Computed values

According to r²SCAN, Pd2NbGa (P4/mmm, no. 123) has a spectral reflectance R(λ) at 450 nm of 44 %, a spectral reflectance R(λ) at 550 nm of 50 %, a spectral reflectance R(λ) at 633 nm of 59 % and a spectral reflectance R(λ) at 650 nm of 61 %.

According to r2SCAN+rVV10, Tl3Pb2PaS6 (C2/m, no. 12) has an average Bader volume of Tl of 30.4 Å^3, an average Bader volume of Pb of 24.6 Å^3, an average Bader volume of Pa of 18.9 Å^3 and an average Bader volume of S of 28.4 Å^3.

At the r2SCAN with HSE06 band edges level, a vacancy on the lead sublattice (V_Pb) in PbTi2O6 (C2/m, no. 12) (chemical potential limit: equilibrium with host decomposition phases) (remark: further charges may be stable) shows an E_f(q = +4, E_F = E_VBM) of -1.35 eV, an E_f(q = +3, E_F = E_VBM) of -0.27 eV, an E_f(q = +2, E_F = E_VBM) of 1.10 eV, an E_f(q = +1, E_F = E_VBM) of 2.28 eV, an E_f(q = 0, E_F = E_VBM) of 3.55 eV and an E_f(q = -1, E_F = E_VBM) of 5.60 eV.

According to HSE06 + spin-orbit coupling, electrons in the conduction band of BiNb3O9 (P21/m, no. 11) has a peak τ-scaled power factor σS²/τ at room temperature of 13 ×10¹⁰ W/(m K² s), a peak τ-scaled power factor σS²/τ at 600 K of 26 ×10¹⁰ W/(m K² s) and a peak τ-scaled power factor σS²/τ at 900 K of 32 ×10¹⁰ W/(m K² s).

At the r²SCAN level, VNiSi(001) surface (Pnma, no. 62) shows an electron work function of 4.2 eV.

At the vdW-DF-cx level, BaSrPdAg (Amm2, no. 38) shows a volume per atom of 30 Å³ per atom.

At the HSE level, orthorhombic HCl shows a calculated bandgap of 7.3 eV.

According to r2SCAN+rVV10, the Mössbauer signal from 121Sb nuclei in Sb3Se4 (C2/m, no. 12) has an average Mössbauer isomer shift (IS) referenced to InSb of -6.65 mm/s.